With HSE06, we obtain for Ca2PtO4 [Cmmm] a cell volume of 201.0 Å³, a number of formula units Z of 2 and a volume per atom of 14.36 Å³.
With r2SCAN+rVV10, we obtain for NiTa2F12 [P-1] a volume of the conventional unit cell (15 atoms) of 193.3 Å³.
With HSE06, we obtain for NbAg2LiS4 [P-42m] a conventional cell volume of 226.0 Å³ and a number of atoms in the cell of 8.
With PET-OMAD-S (machine-learned potential), we obtain for Ba2YNbO6 [Fm-3m] a cell volume of 596.3 Å³, a number of atoms in the cell of 40 and a volume per atom of 14.91 Å³.
With r2SCAN, we obtain for Ge3WN6 [P3m1] a unit-cell volume of 354.6 Å³ and a number of atoms in the cell of 30.
Calculations on HfRu2PbO6 [P4/mmm] with LDA yield a cell volume V of 113.2 Å³ and a number of atoms in the cell of 10.
Calculations on CeBaAs2 [R-3m] with r2SCAN+rVV10 yield a unit cell volume (hexagonal axes) of 368.4 Å³ and a number of atoms in the cell of 12.
Calculations on AlTi7N2 [Fm-3m] with r2SCAN yield a cell volume (40 atoms) of 566.7 Å³.
With r2SCAN+rVV10, we obtain for Ge2TeS6 [Cmmm] a conventional cell volume (18 atoms) of 453.6 Å³.
Calculations on Zn3Pd2Sc3 [P-62m] with r2SCAN yield a volume of the unit cell of 143.8 Å³ and a number of formula units Z of 1.
With LAK, we obtain for ZnNaP [Pnma] a volume of the conventional unit cell of 213.8 Å³ and a number of atoms in the cell of 12.
Calculations on SmSb2O4Br [P4/mmm] with PBEsol yield a unit cell volume (8 atoms) of 129.7 Å³ and a volume per atom of 16.21 Å³.
Calculations on Sn2Si4C5Ge [P3m1] with r2SCAN+rVV10 yield a conventional cell volume of 165.5 Å³, a number of atoms in the cell of 12 and a volume per atom of 13.79 Å³.
With Buckingham (force field), we obtain for bronze-phase TiO2 a conventional cell volume of 286.5 Å³ and a number of formula units Z of 8.
With PBEsol, we obtain for rhombohedral In2O3 a unit cell volume (hexagonal axes, Z = 6) of 381.3 Å³.
Calculations on YSc4N5 [C2/m] with PBEsol yield a cell volume (Z = 2) of 235.8 Å³ and a volume per atom of 11.79 Å³.